Simulation summary

Formula	Space group	System	Functional	Remark	Result
B2BaRh3	No. 191	-	PET-MAD-S 1.6 (machine-learned potential)	-	lowest optical phonon at the zone centre (negative if imaginary) 79.61 cm⁻¹
La2RuGa2Ge4	I4/mmm	-	DFT (r2SCAN)	-	shear modulus 44.9 GPa; Young's modulus 116 GPa; Poisson ratio 0.29; density 7.46 g/cm³; hydrostatic bulk modulus 94.1 GPa; universal anisotropy index 0.09
chalcopyrite AgGaS2	No. 122	S 2p3/2 level	hybrid DFT (HSE06)	-	binding energy from the valence band top 160.75 eV
fcc Co(100) on top of B6O(01-12)	-	-	r²SCAN+rVV10	this method failed a lab check: work of separation	work of separation 3.30 J/m²